Simulation summary

## perovskite CuNdO₃ (space group Pnma, no. 62)
r²SCAN results
unit-cell volume (20 atoms): 225.6 Å³

## ReTe2 (space group Pa-3)
GGA-PBE results
unit-cell volume (Z = 4): 282.9 Å³

## cubic NbSb (space group P2₁3, no. 198)
TM results
unit-cell volume (Z = 4): 156.5 Å³
volume per atom: 19.57 Å³

## NaBrF2 (space group R-3m)
GGA-PBEsol results
unit-cell volume (hexagonal axes, 12 atoms): 218.2 Å³
volume per atom: 18.19 Å³

## Fe2GeO5 (space group Cmcm)
rigid-ion Morse (force field) results
unit-cell volume (32 atoms): 338.7 Å³

## Ga2NP (space group P3m1)
GGA-PBEsol results
unit-cell volume: 62.02 Å³
number of atoms in the cell: 4

## 8H-SiC (space group P6₃mc, no. 186)
LDA results
unit-cell volume: 162.2 Å³
number of atoms in the cell: 16
volume per atom: 10.14 Å³

## triclinic FeLiP₂O₇ (space group P1̄, no. 2)
r²SCAN+U results
unit-cell volume (22 atoms): 204.8 Å³
volume per atom: 9.310 Å³